Calculated properties

* MgTi₃Se₆ [P2₁/m, no. 11]: r2SCAN+rVV10 unit cell volume 425.8 Å³, number of formula units Z 2, volume per atom 21.29 Å³